{"formula": "Ba6Mg2In", "sg": "Fmmm", "xc": "DFT (PBEsol)", "unit-cell volume (Z = 4) [Å³]": 1636}
{"formula": "Hf4RuCo", "sg": "I422", "xc": "SOGGA", "volume of the unit cell (12 atoms) [Å³]": 217.2}
{"formula": "YCoGa3Ge", "sg": "I4mm", "xc": "r2SCAN meta-GGA", "cell volume [Å³]": 413.5, "number of atoms in the cell": 24}
{"formula": "SnSi3", "sg": "P1", "xc": "DFT (PBEsol)", "unit cell volume [Å³]": 165.3, "number of formula units Z": 2}